HSEsol gives CsBPO4F (P3, #143) a magnetic moment of 0.00 μB/formula unit.
DFT (PBE) predicts that La7Pt3 (P6_3mc, #186) has a magnetic moment of 0.00 μB/formula unit.
r²SCAN+U+rVV10 gives LiNiO2 (lithium nickel oxide) (P2_1/c, #14) a magnetic moment of 0.00 μB/formula unit.
r²SCAN+rVV10 predicts that Cs5GeP3 (P-62m, #189) has a magnetic moment of 0.00 μB/formula unit.
DFT (PBEsol) predicts that LiNi2Sn3 (P-6m2, #187) has a magnetic moment of 0.00 μB/formula unit.
r2SCAN meta-GGA predicts that TiTa3Nb3 (P2_1/m, #11) has a magnetic moment of 0.00 μB/formula unit.
HSE06 hybrid DFT gives Ag2Cd2P3S9 (C2/m, #12) a magnetic moment of 0.00 μB/formula unit.
r2SCAN meta-GGA gives IrPtBe2 (Fm-3m, #225) a magnetic moment of 0.00 μB/formula unit.
r2SCAN meta-GGA predicts that LaO(O2) (Cmcm, #63) has a magnetic moment of 1.0 μB/formula unit.
DFT (PBEsol) gives Sc2FeC2 (C2/m, #12) a magnetic moment of 0.49 μB/formula unit.
r2SCAN meta-GGA gives FeVBO4 (Pnma) (remark: another spin order may be lower) a magnetic moment of 2.00 μB/formula unit.
r2SCAN meta-GGA gives NdGaTe2 (R-3m, #166) (remark: 4f moments left out) a magnetic moment of 0.00 μB/formula unit.
r2SCAN meta-GGA predicts that NdMg2Si2 (P4/mmm, #123) (remark: 4f moments left out) has a magnetic moment of 0.00 μB/formula unit.
r²SCAN+rVV10 gives CsSrBi (P6_3/mmc, #194) a magnetic moment of 0.00 μB/formula unit.
HSE03 gives Ba2FeTaO6 (barium iron tantalate) (P4/mmm, #123) (remark: other calculations of this phase find no net moment) a magnetic moment of 5.0 μB/formula unit.
r2SCAN meta-GGA predicts that YPd (Cmcm, #63) has a magnetic moment of 0.00 μB/formula unit.